First-principles data

Compound	Space group	Theory	Result
In11MgBa	C2/m	DFT (r2SCAN)	interband contribution to ε2 at 3 eV 7.1; interband contribution to ε2 at 5 eV 1.6
Sc4GePTe2	P2/m	DFT (r2SCAN)	interband contribution to ε2 at 0.5 eV 2.1; interband contribution to ε2 at 0.75 eV 2.3; interband contribution to ε2 at 1 eV 4.7; interband contribution to ε2 at 1.25 eV 9.1; interband contribution to ε2 at 1.5 eV 12; interband contribution to ε2 at 2 eV 12
HfPd6Au2	P42/mnm	DFT (r2SCAN)	interband contribution to ε2 at 3 eV 17; interband contribution to ε2 at 5 eV 5.9
GaZnCu2	Fm-3m	DFT (r2SCAN)	interband contribution to ε2 at 0.5 eV 10; interband contribution to ε2 at 0.75 eV 7.2; interband contribution to ε2 at 1 eV 1.5; interband contribution to ε2 at 1.25 eV 0.95; interband contribution to ε2 at 1.5 eV 3.1; interband contribution to ε2 at 2 eV 28
Nb3SnH2	Ama2	DFT (r2SCAN)	interband contribution to ε2 at 0.5 eV 43; interband contribution to ε2 at 0.75 eV 29; interband contribution to ε2 at 1 eV 26; interband contribution to ε2 at 1.25 eV 26; interband contribution to ε2 at 1.5 eV 27; interband contribution to ε2 at 2 eV 30
BiSn2Sb2	R-3m	r2SCAN+rVV10	interband contribution to ε2 at 0.5 eV 210; interband contribution to ε2 at 0.75 eV 152; interband contribution to ε2 at 1 eV 74; interband contribution to ε2 at 1.25 eV 43; interband contribution to ε2 at 1.5 eV 29; interband contribution to ε2 at 2 eV 11
Al4V2Hf	I4/mmm	DFT (r2SCAN)	interband contribution to ε2 at 0.5 eV 55; interband contribution to ε2 at 0.75 eV 36; interband contribution to ε2 at 1 eV 25; interband contribution to ε2 at 1.25 eV 23; interband contribution to ε2 at 1.5 eV 26; interband contribution to ε2 at 2 eV 24
rhodium monohydride	Fm-3m	DFT (r2SCAN)	interband contribution to ε2 at 3 eV 12; interband contribution to ε2 at 5 eV 4.2
Ga4AgMg3	Immm	DFT (r2SCAN)	interband contribution to ε2 at 3 eV 9.3; interband contribution to ε2 at 5 eV 2.5
SnLaCa2	P4/mmm	DFT (r2SCAN)	interband contribution to ε2 at 0.5 eV 20; interband contribution to ε2 at 0.75 eV 26; interband contribution to ε2 at 1 eV 18; interband contribution to ε2 at 1.25 eV 18; interband contribution to ε2 at 1.5 eV 14; interband contribution to ε2 at 2 eV 15
Ru2SbTe3	Pm	DFT (r2SCAN)	interband contribution to ε2 at 0.5 eV 14; interband contribution to ε2 at 0.75 eV 5.3; interband contribution to ε2 at 1 eV 6.6; interband contribution to ε2 at 1.25 eV 8.0; interband contribution to ε2 at 1.5 eV 12; interband contribution to ε2 at 2 eV 15
Rh3TiSc2	P4/mmm	DFT (r2SCAN)	interband contribution to ε2 at 3 eV 13; interband contribution to ε2 at 5 eV 13
Rh2CoTa	P4/mmm	DFT (r2SCAN)	interband contribution to ε2 at 0.5 eV 26; interband contribution to ε2 at 0.75 eV 25; interband contribution to ε2 at 1 eV 15; interband contribution to ε2 at 1.25 eV 20; interband contribution to ε2 at 1.5 eV 27; interband contribution to ε2 at 2 eV 39
Ga2Ni4ScLa	P-6m2	DFT (r2SCAN)	interband contribution to ε2 at 0.5 eV 84; interband contribution to ε2 at 0.75 eV 35; interband contribution to ε2 at 1 eV 26; interband contribution to ε2 at 1.25 eV 21; interband contribution to ε2 at 1.5 eV 18; interband contribution to ε2 at 2 eV 16
Al4AgLaGe2	R-3m	DFT (r2SCAN)	interband contribution to ε2 at 3 eV 16; interband contribution to ε2 at 5 eV 7.8
V2PdSe2S4	C2/m	r2SCAN+rVV10	interband contribution to ε2 at 0.5 eV 9.8; interband contribution to ε2 at 0.75 eV 15; interband contribution to ε2 at 1 eV 12; interband contribution to ε2 at 1.25 eV 8.1; interband contribution to ε2 at 1.5 eV 10; interband contribution to ε2 at 2 eV 13